DFT results

At the r2SCAN level, Sr2Pd3Ag in R-3m shows a maximum phonon energy of 25 meV.
At the r2SCAN+U+rVV10 level, V3Si2O5(OH)4 in P31m shows a V/N of 10 Å^3/atom.